DFT results

r2SCAN with HSE06 band edges run on GaAl3P4 (space group P-43m), P vacancy (remark: further charges may be stable) finished: zero phonon line (hole capture at charge 0) = 1.55 eV, relaxation energy (hole capture at charge 0) = 0.57 eV, mean phonon energy (hole capture at charge 0) = 25 meV, lower bound on the Huang Rhys factor (hole capture at charge 0) = 22.7, classical barrier to nonradiative capture (hole capture at charge 0) = 0.43 eV, emission peak if radiative (hole capture at charge 0) = 0.98 eV
r2SCAN shifted to the HSE06 gap + spin-orbit coupling run on AlBi3S6 (space group Cmc2_1, orthorhombic) finished: refractive index at 589 nm (along a) = 4.56, refractive index at 589 nm (along b) = 4.43, refractive index at 589 nm (along c) = 4.53
r2SCAN run on Ge7Ta10 (space group P-31m, trigonal) finished: states at the Fermi level = 0.46 per eV per atom
HSE06 run on NaInS2 (space group R-3m), (10-14) surface, ending in S over NaIn, from the bulk band edges finished: surface electron affinity = 3.23 eV
r2SCAN+rVV10 and r2SCAN run on Ba2InS5Y (space group Cmc2_1, orthorhombic) (remark: signs depend on the cell's orientation) finished: piezoelectric strain coefficient (d15) = 1.1 pC/N, piezoelectric strain coefficient (d24) = 7.6 pC/N, piezoelectric strain coefficient (d31) = -1.4 pC/N, piezoelectric strain coefficient (d32) = 6.4 pC/N, piezoelectric strain coefficient (d33) = -0.8 pC/N
r2SCAN + spin-orbit coupling run on Co2PtTi3 (space group P4/mmm, tetragonal) finished: orbital moments (spins along c, Co) = 0.045 μB, orbital moments (spins along c, Pt) = 0.001 μB, orbital moments (spins along [110], Co) = 0.044 μB
LMBJ run on C4Te6 (space group P21/c) finished: computed smallest direct gap = 0.683 eV
r2SCAN run on Ni12IrGe3 (space group P4/mmm) finished: log moment slope with log volume = 2.26, hydrostatic bulk modulus = 217 GPa
r2SCAN run on AgErPb (10-10) (space group P-62m, hexagonal), top layer Ag, then Pb finished: work function = 4.13 eV
r2SCAN+rVV10 with HSE06 band edges run on film of AgAuF4(101) on Se(10-10) finished: valence offset (film less substrate) = -1.68 eV, conduction offset (film less substrate) = -0.96 eV
r2SCAN+rVV10 run on copper barium tin selenide (space group Ama2, orthorhombic) finished: density = 5.56 g/cm³, energy above competing phases = 4 meV/atom, cohesive energy = 3.97 eV/atom; vs experiment: density 5.501 g/cm³ (orthorhombic, X-ray density)
HSE06 run on BaF5Sb (space group P4/nmm, tetragonal) finished: computed least direct gap = 6.31 eV, computed band gap with spin-orbit coupling = 6.20 eV
r2SCAN run on Rb2AuF6 (space group C2/m) finished: mean spins with what they induce (Au) = 1 μB
r2SCAN run on cadmium telluride, Na_Cd-P_Te pair finished: transition level above valence band (-1/-2) = 0.82 eV
r2SCAN run on InS4Sc2 (space group Fd-3m, cubic) (remark: metallic, and in good metals electrons carry most of the heat) finished: bulk over shear modulus = 2.82, longitudinal sound speed = 4.95 km/s, transverse sound speed = 2.43 km/s, mean sound speed = 2.73 km/s, Debye temperature = 287 K, minimum lattice thermal conductivity = 0.68 W/(m K)
r2SCAN run on Ga4NiRh3 (space group Fmmm, orthorhombic) finished: colour CIELAB (L*) = 73, colour CIELAB (a*) = 1, colour CIELAB (b*) = 1, colour CIELAB (C*) = 1